Computed values

| Formula | Space group | Theory | Unit cell volume (Z = 4) [Å³] |
|---|---|---|---|
| TaP | I41md | DFT-PBEsol | 124.0 |